Computed values

DFT (r2SCAN) predicts that cubic HfCoCuIn (#216) has an Im ε_inter at ħω = 0.5 eV of 48, an Im ε_inter at ħω = 0.75 eV of 45, an Im ε_inter at ħω = 1 eV of 41, an Im ε_inter at ħω = 1.25 eV of 41, an Im ε_inter at ħω = 1.5 eV of 23 and an Im ε_inter at ħω = 2 eV of 15. DFT (r2SCAN) predicts that tetragonal TbFe2Si2(001) surface (#139) (terminated by Tb over Si) has a vacuum work function of 2.58 eV.